{"compound": "InAuTi2", "space_group": "No. 47", "method": "r²SCAN", "size of the spin moment per titanium atom with spin-orbit interaction included [μ_B]": 0.84}
{"compound": "V3Tl2Br8", "space_group": "No. 12", "method": "r2SCAN+U+rVV10", "size of the spin moment per vanadium atom with spin-orbit interaction included [μ_B]": 2.57, "net spin moment with SOC [μB per formula unit]": 3.00}
{"compound": "Pt5Ni", "space_group": "No. 12", "method": "r²SCAN", "size of the spin moment per nickel atom with spin-orbit interaction included [μ_B]": 1.13, "size of the spin moment per platinum atom with spin-orbit interaction included [μ_B]": 0.26, "net spin moment with SOC [μB per formula unit]": 2.33}
{"compound": "SbP4O12", "space_group": "No. 4", "method": "r²SCAN", "size of the spin moment per antimony atom with spin-orbit interaction included [μ_B]": 0.16}
{"compound": "Hf3MnN4", "space_group": "No. 139", "method": "r²SCAN", "size of the spin moment per manganese atom with spin-orbit interaction included [μ_B]": 3.96}
{"compound": "GdTlSe2", "space_group": "No. 166", "method": "r2SCAN+rVV10", "size of the spin moment per gadolinium atom with spin-orbit interaction included [μ_B]": 6.96}
{"compound": "PuBaRbBr6", "space_group": "No. 163", "method": "r2SCAN+U", "size of the spin moment per plutonium atom with spin-orbit interaction included [μ_B]": 4.65, "net spin moment with SOC [μB per formula unit]": 4.86}
{"compound": "PuGaPbO5", "space_group": "No. 15", "method": "r²SCAN", "size of the spin moment per plutonium atom with spin-orbit interaction included [μ_B]": 2.55, "net spin moment with SOC [μB per formula unit]": 2.84}
{"compound": "LuCoSn", "space_group": "Pnma", "method": "r²SCAN", "size of the spin moment per cobalt atom with spin-orbit interaction included [μ_B]": 1.50}
{"compound": "NpNa2TeO7", "space_group": "No. 40", "method": "r²SCAN", "size of the spin moment per neptunium atom with spin-orbit interaction included [μ_B]": 0.79}
{"compound": "Pu2PaBa3O9", "space_group": "No. 12", "method": "r²SCAN", "size of the spin moment per plutonium atom with spin-orbit interaction included [μ_B]": 3.70}
{"compound": "PuCu2LaO2Te2", "space_group": "No. 99", "method": "r²SCAN", "size of the spin moment per plutonium atom with spin-orbit interaction included [μ_B]": 4.20}
{"compound": "Co5Hf6", "space_group": "No. 71", "method": "r²SCAN", "size of the spin moment per hafnium atom with spin-orbit interaction included [μ_B]": 0.19, "net spin moment with SOC [μB per formula unit]": 3.32}
{"compound": "Pt8Ce2P", "space_group": "No. 38", "method": "r²SCAN", "size of the spin moment per cerium atom with spin-orbit interaction included [μ_B]": 0.84, "net spin moment with SOC [μB per formula unit]": 1.65}
{"compound": "Zr3TaPd12", "space_group": "P4/mmm", "method": "r²SCAN", "size of the spin moment per tantalum atom with spin-orbit interaction included [μ_B]": 0.14, "net spin moment with SOC [μB per formula unit]": 0.29}
{"compound": "Cs4La3USe8", "space_group": "R-3m", "method": "r2SCAN+rVV10", "size of the spin moment per uranium atom with spin-orbit interaction included [μ_B]": 2.59}
{"compound": "Pt8RhNi2", "space_group": "No. 12", "method": "r²SCAN", "size of the spin moment per nickel atom with spin-orbit interaction included [μ_B]": 1.06, "size of the spin moment per rhodium atom with spin-orbit interaction included [μ_B]": 0.72, "size of the spin moment per platinum atom with spin-orbit interaction included [μ_B]": 0.29, "net spin moment with SOC [μB per formula unit]": 4.92}
{"compound": "CrRaF4", "space_group": "No. 140", "method": "r2SCAN+U", "size of the spin moment per chromium atom with spin-orbit interaction included [μ_B]": 3.03}
{"compound": "Pu2LaO6", "space_group": "No. 71", "method": "r²SCAN", "size of the spin moment per plutonium atom with spin-orbit interaction included [μ_B]": 3.12}
{"compound": "Rb4TeI7", "space_group": "C2/m", "method": "r2SCAN+rVV10", "size of the spin moment per tellurium atom with spin-orbit interaction included [μ_B]": 0.25}
{"compound": "Pa2AsON", "space_group": "P3m1", "method": "r²SCAN", "size of the spin moment per protactinium atom with spin-orbit interaction included [μ_B]": 0.18}
{"compound": "Rh4LuYb", "space_group": "No. 216", "method": "r²SCAN", "size of the spin moment per ytterbium atom with spin-orbit interaction included [μ_B]": 0.24}
{"compound": "NpTlH2F8", "space_group": "No. 2", "method": "r2SCAN+rVV10", "size of the spin moment per neptunium atom with spin-orbit interaction included [μ_B]": 1.64, "net spin moment with SOC [μB per formula unit]": 1.90}
{"compound": "ZnAuCe", "space_group": "No. 62", "method": "r²SCAN", "size of the spin moment per cerium atom with spin-orbit interaction included [μ_B]": 0.99}